Computed values

Calculations on a VNi$_{3}$/ZnTe (001) Schottky junction with r2SCAN meta-GGA yield an interfacial energy of 1.27 J m⁻².